crystal; case; functional; E_vac − EF [eV]
Y3FeAg; (010) film, about 8 Å thick (on the ordered crystal's own axes); optPBE-vdW; 3.13